Calculated properties

With r2SCAN, we obtain for antiperovskite Ce3AlN [Pm-3m] an average atomic basin volume of cerium from Bader analysis of 23.4 Å3, an average atomic basin volume of aluminum from Bader analysis of 35.4 Å3 and an average atomic basin volume of nitrogen from Bader analysis of 13.0 Å3.

Calculations on Gd2BiO2 [I4/mmm] with r2SCAN yield an average atomic basin volume of gadolinium from Bader analysis of 16.7 Å3, an average atomic basin volume of bismuth from Bader analysis of 44.7 Å3 and an average atomic basin volume of oxygen from Bader analysis of 13.1 Å3.

With r2SCAN, we obtain for Mg9In2Sn [P4/mmm, No. 123] an average atomic basin volume of magnesium from Bader analysis of 10.7 Å3, an average atomic basin volume of indium from Bader analysis of 56.6 Å3 and an average atomic basin volume of tin from Bader analysis of 56.9 Å3.

Calculations on Zr2RuSi2 [C2/m, No. 12] with r2SCAN yield an average atomic basin volume of zirconium from Bader analysis of 14.9 Å3, an average atomic basin volume of ruthenium from Bader analysis of 19.5 Å3 and an average atomic basin volume of silicon from Bader analysis of 17.8 Å3.